DFT results

Task: estimate the DFT (r2SCAN) result for Mg$_2$Pd$_5$Sn [Pbam, #55].
Answer: energy above the convex hull 0.0 meV per atom, cohesion energy 4.07 eV atom⁻¹, total DOS at the Fermi energy 0.20 per eV per atom, unrenormalised electronic heat capacity coefficient 3.76 mJ/(mol K²), density 9.19 g/cm^3 and formation enthalpy with spin-orbit coupling -0.668 eV atom⁻¹

Task: estimate the r2SCAN+rVV10 result for Al$_2$O$_3$–SiO$_2$–P$_2$O$_5$ glass (37.1 mol% Al$_2$O$_3$, 48.5 mol% SiO$_2$, 14.4 mol% P$_2$O$_5$) (remark: a learned potential made the glass).
Answer: vibrational entropy (300 K) 1.70 k_B per atom and zero-point energy (ZPE) 100 meV per atom

Q: What does DFT (r2SCAN) give for Gd$_3$Pt$_4$ [R-3, #148]?
A: The energy above the convex hull is 6 meV per atom, the cohesion energy is 6.20 eV atom⁻¹, the total DOS at the Fermi energy is 0.36 per eV per atom, the unrenormalised electronic heat capacity coefficient is 5.88 mJ/(mol K²), the density is 14.15 g/cm^3 and the formation enthalpy with spin-orbit coupling is -1.181 eV atom⁻¹.

Q: What does PBEsol+DMFT give for Mg$_3$TiRh$_4$ [P4/mmm, #123]?
A: The Sommerfeld coefficient γ is 8.064 mJ/(mol K²).

Task: estimate the a learned potential, harmonic, on a structure that the potential relaxed and DFT didn't result for NaPd$_3$Hg$_5$ [P6/mmm, #191] (element: Na).
Answer: ω$_{upper}$/ω$_{lower}$ of the lowest phonon gap (MLIP, 1 if none) 1, zero-point energy from a machine-learned potential 18.0 meV per atom, MLIP vibrational entropy S$_{vib}$ at 298 K 439.2 J/(mol K), centroid of the Na partial VDOS from a machine-learned force field (MLFF) 82 cm^-1 and √⟨u²⟩ per Cartesian direction for Na at T = 298 K (machine-learned force field) 0.290 Å

Task: estimate the PBEsol+DMFT result for Ta$_2$TiGe$_3$C$_6$ [P3m1, #156] (in the Ta$_2$TiSi$_3$C$_6$ lattice).
Answer: Sommerfeld coefficient γ 12.54 mJ/(mol K²)

Q: What does DFT (r2SCAN) give for Sr$_2$Rh$_2$Sb [C2/c, #15]?
A: The energy above the convex hull is 43 meV per atom, the cohesion energy is 4.09 eV atom⁻¹, the total DOS at the Fermi energy is 0.20 per eV per atom, the unrenormalised electronic heat capacity coefficient is 2.30 mJ/(mol K²), the density is 6.88 g/cm^3 and the formation enthalpy with spin-orbit coupling is -0.680 eV atom⁻¹.

Q: What does DFT (r2SCAN) give for Zr2NiRu [P4/mmm]?
A: The energy above the convex hull is 84 meV per atom, the cohesion energy is 6.09 eV atom⁻¹, the total DOS at the Fermi energy is 0.51 per eV per atom, the unrenormalised electronic heat capacity coefficient is 4.76 mJ/(mol K²) and the density is 8.41 g/cm^3.

Q: What does PBEsol+DMFT give for PdC$_2$ [Pa-3, #205]?
A: The Sommerfeld coefficient γ is 2.025 mJ/(mol K²).

Task: estimate the DFT (r2SCAN) result for Sr$_3$Al$_2$SnO$_9$ [P-3m1, #164].
Answer: vib. entropy (50 K) 18 J/(mol K), vib. entropy (100 K) 80 J/(mol K), vib. entropy (200 K) 213 J/(mol K), vib. entropy (298 K) 324 J/(mol K), vib. entropy (600 K) 556 J/(mol K) and vib. entropy (1000 K) 740 J/(mol K)

Task: estimate the DFT (r2SCAN) result for Zn2GeSiN4 [I-42m].
Answer: molar heat capacity at constant volume at 50 K 14.4 J/(mol K), molar heat capacity at constant volume at 100 K 47.2 J/(mol K), molar heat capacity at constant volume at 200 K 97.6 J/(mol K), molar heat capacity at constant volume at 298 K 132.8 J/(mol K), molar heat capacity at constant volume at 600 K 176.8 J/(mol K) and molar heat capacity at constant volume at 1000 K 191.2 J/(mol K)

Q: What does PBEsol+DMFT give for L10 VIr [P4/mmm, #123] (+5.4% [110]/[001] shear strain)?
A: The Sommerfeld coefficient γ is 6.626 mJ/(mol K²).